Simulation summary

Crystal & Space group & Method & Shortest wavelength at which a waveguide's dispersion is anomalous [nm] \\
\hline
wurtzite MgS & P63mc & MPB, on r2SCAN+rVV10 with the gap of HSE06 & 719 \\